First-principles data

| formula | space group | functional | result |
|---|---|---|---|
| orthorhombic CuO<sub>6</sub>Ru<sub>2</sub> | Immm, orthorhombic | r2SCAN+U | cell volume (36 atoms) 393.1 Å³; volume per atom 10.92 Å³ |
| cubic Ge<sub>2</sub>Ni | Fm-3m, cubic | MACE-MPA-0 (machine-learned potential) | unit cell volume 193.5 Å³; number of formula units Z 4; volume per atom 16.13 Å³ |
| CdSiP2 | I-42d | optB86b-vdW | unit-cell volume (Z = 4) 340.8 Å³ |
| tetragonal TeV<sub>2</sub> | I4/mmm, tetragonal | PET-OMat-S (machine-learned potential) | unit cell volume 97.76 Å³; number of formula units Z 2 |
| LiNbOsSn | F-43m | r²SCAN | volume of the unit cell (16 atoms) 253.7 Å³; volume per atom 15.86 Å³ |
| triclinic CdInLiSe<sub>3</sub> | P1, triclinic | MACE-MPA-0 (machine-learned potential) | cell volume V 167.7 Å³; number of atoms in the cell 6; volume per atom 27.95 Å³ |
| tetragonal Br<sub>4</sub>SbZn | P-42c, tetragonal | r2SCAN+rVV10 | unit cell volume (12 atoms) 375.0 Å³ |
| monoclinic C<sub>2</sub>FeSc<sub>2</sub> | C2/m, monoclinic | r²SCAN | volume of the unit cell 267.6 Å³; number of formula units Z 4 |
| orthorhombic Al<sub>4</sub>Fe<sub>2</sub>GaZn | Cmmm, orthorhombic | r²SCAN | unit cell volume 492.8 Å³; number of atoms in the cell 32; volume per atom 15.40 Å³ |
| cubic RuSi<sub>2</sub> | Fm-3m, cubic | GGA-PBEsol | volume of the unit cell (Z = 4) 178.4 Å³ |
| monoclinic Pb<sub>3</sub>Se<sub>7</sub>Zn<sub>4</sub> | Cm, monoclinic | PET-OMAD-S (machine-learned potential) | unit cell volume 778.5 Å³; number of atoms in the cell 28 |
| monoclinic Nb<sub>2</sub>PdS<sub>6</sub> | C2/m, monoclinic | r2SCAN+D3(BJ) | conventional cell volume 346.7 Å³; number of atoms in the cell 18 |
| orthorhombic HfO<sub>8</sub>Ti<sub>3</sub> | C222, orthorhombic | GGA-PBEsol | unit cell volume (24 atoms) 287.2 Å³ |
| FeCoNi | Imm2 | PET-OMat-S (machine-learned potential) | unit cell volume (Z = 2) 62.79 Å³ |
| orthorhombic HgLi<sub>2</sub>S<sub>2</sub>Se<sub>2</sub>Si | Fmm2, orthorhombic | BEEF-vdW | volume of the unit cell 737.1 Å³; number of atoms in the cell 32 |
| cubic In<sub>3</sub>La | Pm-3m, cubic | revPBE+D3 | conventional cell volume 104.3 Å³; number of formula units Z 1 |
| monoclinic FeO<sub>3</sub>Ra | C2/c, monoclinic | r2SCAN+U | volume of the unit cell (Z = 8) 598.8 Å³ |
| orthorhombic AgS<sub>2</sub> | Pbcm, orthorhombic | r2SCAN+rVV10 | conventional cell volume 272.6 Å³; number of formula units Z 4 |
| wurtzite GaN | P63mc | GGA-PBEsol | volume of the unit cell (Z = 2) 45.44 Å³; volume per atom 11.36 Å³ |
| rhombohedral CrCsSe<sub>2</sub> | R-3m, rhombohedral | OFR2 | unit cell volume (hexagonal axes) 305.0 Å³; number of atoms in the cell 12; volume per atom 25.41 Å³ |
| tetragonal Cl<sub>5</sub>Cs<sub>2</sub>FTc | I4mm, tetragonal | r²SCAN | unit cell volume (Z = 2) 531.4 Å³ |
| MgCuP7 | P213 | r²SCAN | unit cell volume 704.5 Å³; number of atoms in the cell 36; volume per atom 19.57 Å³ |
| tetragonal Cd<sub>2</sub>Se<sub>2</sub>TeZn | I-4m2, tetragonal | LDA | unit cell volume 327.9 Å³; number of formula units Z 2 |
| MgCd3STe3 | Pm | HSE | volume of the conventional unit cell 257.3 Å³; number of atoms in the cell 8 |
| orthorhombic GaHfIr<sub>2</sub> | Fmmm, orthorhombic | SOGGA | unit-cell volume 243.4 Å³; number of atoms in the cell 16 |
| rhombohedral C<sub>2</sub>Hf<sub>3</sub>Zr | R-3m, rhombohedral | r²SCAN | cell volume V (hexagonal axes, 36 atoms) 594.3 Å³ |
| Fe2Si | P-62m | GGA-PBEsol | volume of the conventional unit cell (9 atoms) 100.3 Å³ |
| Y13Sc3 | Amm2 | r²SCAN | cell volume V (Z = 2) 1025 Å³ |
| orthorhombic GaHf<sub>4</sub>Zn<sub>3</sub> | Pmm2, orthorhombic | r²SCAN | volume of the unit cell (8 atoms) 145.3 Å³ |
| tetragonal Ir<sub>4</sub>Pt | I4/m, tetragonal | GGA-PBEsol | cell volume V (10 atoms) 142.6 Å³; volume per atom 14.26 Å³ |
| chalcopyrite BeSiN2 | I-42d | r2SCANh | unit cell volume 132.3 Å³; number of atoms in the cell 16 |
| Ca2Mg5Si3 | P4mm | r²SCAN | cell volume V 226.0 Å³; number of formula units Z 1; volume per atom 22.60 Å³ |